compound; symmetry; method; remark; mixing energy relative to MgZr₂In and MgHf₂In in the P4/mmm structure [meV/atom]
MgHfZrIn; P2/m, #10; vdW-DF3-opt1; doubtful: it includes the strain energy of another functional's geometry; -3.360